Computed values

[anisotropic Eliashberg theory in r2SCAN] Ta2Si (I4/mcm): anisotropic Eliashberg Tc (r2SCAN) = 0.4 K
[anisotropic Eliashberg theory in r2SCAN] ordered Ta0.5Nb0.5C (R-3m, no. 166): anisotropic Eliashberg Tc (r2SCAN) = 12.9 K